{"compound": "tetragonal SrZnAsF", "space_group": "P4/nmm, #129", "system": "(100) slab, SrZnAsF-terminated, with SrZnAsF beneath, from the bulk band edges", "method": "DFT-HSE06", "E_vac − E_VBM [eV]": 3.9}
{"compound": "rhombohedral CaZn3(CO3)4", "space_group": "R32, #155", "system": "(11-23) slab, terminated by a half layer of O, with C (out of ZnC2), Ca, a half layer of O, O, O, a half layer of Zn, C, 2 O, 2 O (out of 3 O) and ZnC2 beneath, from the bulk band edges", "method": "DFT-r2SCAN", "E_vac − E_VBM [eV]": 6.4}
{"compound": "rhombohedral TlTmS2", "space_group": "R-3m, #166", "system": "(10-14) slab, S-terminated, with TlTm beneath, from the bulk band edges", "method": "r2SCAN+rVV10", "remark": "4f levels left out", "E_vac − E_VBM [eV]": 4.4}
{"compound": "MnAlF5", "space_group": "Cmcm", "system": "(110) surface, ending in 2 F over Al, from the bulk band edges", "method": "r2SCAN+U", "E_vac − E_VBM [eV]": 7.0}
{"compound": "orthorhombic TlAgS", "space_group": "Pnma, #62", "system": "(001) slab, Ag-terminated, with S beneath, from the bulk band edges", "method": "DFT-HSE06", "E_vac − E_VBM [eV]": 4.2}
{"compound": "Rb2NaMnO4", "space_group": "P21/m", "system": "(10-1) surface, ending in Rb over O, from the bulk band edges", "method": "DFT-HSE06", "E_vac − E_VBM [eV]": 4.2}